r2SCAN+rVV10 gives As2Se2S in P-1 an incompressibility of 20 GPa.